Simulation summary

germanium(IV) sulfide (I-42d)
functional: r2SCAN, of the electrons alone, at long wavelengths
birefringence: 0.045
RI: 2.305
experiment: GeS2 (amorphous): refractive index 2.1635 (at 532 nm)

wurtzite-derived zinc titanium nitride
functional: r2SCAN, of the electrons alone, at long wavelengths
birefringence: 0.091
RI: 2.691